G0W0 from HSE06 run on monoclinic FeTiO3 [Cc, monoclinic] finished: least direct gap within one spin by G0W0 from HSE06 = 2.20 eV, splitting of the conduction edge between the spins by G0W0 from HSE06 = 0.00 eV, band gap by G0W0 from HSE06 = 2.00 eV, splitting of the valence edge between the spins by G0W0 from HSE06 = 0.00 eV